According to r²SCAN+U, O$_7$RuSr$_3$Ti (I4mm) (remark: the magnetic order is undecided) has a net magnetization of 0.2 μB/atom.